Calculated properties

1. Ca₄InO₅ [I4/m]: r2SCAN net magnetic moment per formula unit 0.00 μB
2. VPtSi [P-62m]: PBE (remark: not the ground state) net magnetic moment per formula unit 1.13 μB